Computed values

MgZn6O7 (space group #160); LDA; cell volume (hexagonal axes): 484.5 Å³; number of formula units Z: 3; volume per atom: 11.54 Å³
Au3Zn (space group #187); optB86b-vdW; cell volume V (Z = 1): 67.15 Å³; volume per atom: 16.79 Å³